DFT results

[r²SCAN with the coupling to phonons] Rh3In [P63/mmc]: Sommerfeld constant from r2SCAN with any spin-orbit coupling correction included = 6.93 mJ/(mol K²)
[r²SCAN with the coupling to phonons] SrNdSi4 [I-4m2]: Sommerfeld constant from r2SCAN with any spin-orbit coupling correction included = 7.58 mJ/(mol K²)
[r²SCAN with the coupling to phonons] PdBe2 [Fd-3m], spin-orbit: if heavy: Sommerfeld constant from r2SCAN with any spin-orbit coupling correction included = 5.24 mJ/(mol K²)
[r²SCAN with the coupling to phonons] SmAgAs2 [Pnma]: Sommerfeld constant from r2SCAN with any spin-orbit coupling correction included = 1.31 mJ/(mol K²)